First-principles data

Formula, Space group, Theory, Result
alpha-MgH2, P42/mnm, r2SCAN+rVV10, pressure coefficient of the mean refractive index 1.88 10⁻³ per GPa; maximum stress-optic coefficient 4.06 per TPa; maximum M_2 (longitudinal acoustic mode) 0.44 10⁻¹⁵ s³/kg; largest Brillouin scattering figure of merit n⁷p²/ρv 65.0 10⁻⁹ m² s/kg
KICl2, Pbca, r2SCAN+rVV10, pressure coefficient of the mean refractive index 61.52 10⁻³ per GPa; maximum stress-optic coefficient 152.6 per TPa; maximum M_2 (longitudinal acoustic mode) 135.45 10⁻¹⁵ s³/kg; largest Brillouin scattering figure of merit n⁷p²/ρv 1567.4 10⁻⁹ m² s/kg
CaHI, P4/nmm, r2SCAN+rVV10, pressure coefficient of the mean refractive index 48.00 10⁻³ per GPa; maximum stress-optic coefficient 35.51 per TPa; maximum M_2 (longitudinal acoustic mode) 187.86 10⁻¹⁵ s³/kg; largest Brillouin scattering figure of merit n⁷p²/ρv 632 10⁻⁹ m² s/kg
Sr4H4I3Br, P4mm, r2SCAN+rVV10, pressure coefficient of the mean refractive index 40.86 10⁻³ per GPa; maximum stress-optic coefficient 24.55 per TPa
Li2AgBiSe3, Cc, r2SCAN+rVV10, pressure coefficient of the mean refractive index 58.83 10⁻³ per GPa; maximum stress-optic coefficient 68.58 per TPa; maximum M_2 (longitudinal acoustic mode) 437.1 10⁻¹⁵ s³/kg; largest Brillouin scattering figure of merit n⁷p²/ρv 2501.4 10⁻⁹ m² s/kg
Hg₂BaO₂, C2/m, r2SCAN+rVV10, pressure coefficient of the mean refractive index 82.88 10⁻³ per GPa; maximum stress-optic coefficient 96.15 per TPa; maximum M_2 (longitudinal acoustic mode) 288.18 10⁻¹⁵ s³/kg; largest Brillouin scattering figure of merit n⁷p²/ρv 1596 10⁻⁹ m² s/kg
NaHSe, P2₁/m, r2SCAN, pressure coefficient of the mean refractive index 25.73 10⁻³ per GPa; maximum stress-optic coefficient 86.65 per TPa; maximum M_2 (longitudinal acoustic mode) 30.3 10⁻¹⁵ s³/kg; largest Brillouin scattering figure of merit n⁷p²/ρv 544.4 10⁻⁹ m² s/kg
Zr2SnO6, C2/m, r2SCAN+rVV10, pressure coefficient of the mean refractive index 10.38 10⁻³ per GPa; maximum stress-optic coefficient 29.3 per TPa; maximum M_2 (longitudinal acoustic mode) 14.27 10⁻¹⁵ s³/kg; largest Brillouin scattering figure of merit n⁷p²/ρv 468.2 10⁻⁹ m² s/kg
Cs2AuF, Pmmm, r2SCAN+rVV10, pressure coefficient of the mean refractive index 46.94 10⁻³ per GPa; maximum stress-optic coefficient 44.15 per TPa; maximum M_2 (longitudinal acoustic mode) 141.2 10⁻¹⁵ s³/kg; largest Brillouin scattering figure of merit n⁷p²/ρv 481.2 10⁻⁹ m² s/kg
PbF2, Fm-3m, r2SCAN+rVV10, pressure coefficient of the mean refractive index 4.02 10⁻³ per GPa; maximum stress-optic coefficient 9.5 per TPa; maximum M_2 (longitudinal acoustic mode) 2.30 10⁻¹⁵ s³/kg; largest Brillouin scattering figure of merit n⁷p²/ρv 58.0 10⁻⁹ m² s/kg
double perovskite NbScBa₂O₆, -, r2SCAN+rVV10, pressure coefficient of the mean refractive index 0.39 10⁻³ per GPa; maximum stress-optic coefficient 2.64 per TPa; maximum M_2 (longitudinal acoustic mode) 0.30 10⁻¹⁵ s³/kg; largest Brillouin scattering figure of merit n⁷p²/ρv 29.3 10⁻⁹ m² s/kg